Crystal; Space group; Method; Remark; Result
monoclinic Hf₂ZrPdNiCuAl₃; Pm; PET-OMat-S (machine-learned potential); -; "volume of the unit cell 149.8 Å³; number of formula units Z 1"
cubic PtLi₇; Fm-3m; MS2; -; "volume of the unit cell 493.2 Å³; number of formula units Z 4"
sulvanite-type copper niobium sulfide; -; B3LYP; -; volume of the unit cell (Z = 1) 183.5 Å³
K2ZnH2O; Cmcm; DFT-r2SCAN; -; "volume of the unit cell 439.2 Å³; number of atoms in the cell 24"
monoclinic YSc₂In₂N₅; Cm; DFT-PBEsol; -; "volume of the unit cell 247.2 Å³; number of atoms in the cell 20; volume per atom 12.36 Å³"
rhombohedral MgPt₄In₄; R-3m; DFT-PBE; -; volume of the unit cell (hexagonal axes, 27 atoms) 519.5 Å³
rhombohedral Cr₂(SO₄)₃ (chromic sulfate); R-3; revPBE+D3; D3 may have made this false; "volume of the unit cell (hexagonal axes) 1304 Å³; number of formula units Z 6"
HfW; P4/mmm; AM05; -; "volume of the unit cell 36.35 Å³; number of atoms in the cell 2"
monoclinic Na₁₂Cd₇In; Cm; r2SCAN+rVV10; -; "volume of the unit cell (40 atoms) 1139 Å³; volume per atom 28.48 Å³"
monoclinic MnCrAlB₂; C2/m; PET-OMat-S (machine-learned potential); -; volume of the unit cell (20 atoms) 184.8 Å³
NbMoCr2C2; Pm; SevenNet-l3i5 (machine-learned potential); -; "volume of the unit cell 70.75 Å³; number of formula units Z 1; volume per atom 11.79 Å³"
tetragonal Ir₃NiCu₂; P4mm; PET-OMat-S (machine-learned potential); -; volume of the unit cell (Z = 1) 78.80 Å³